First-principles data

Within LDA, orthorhombic N2O (No. 62) is found to have a cell volume of 153.5 Å³ and a number of atoms in the cell of 12.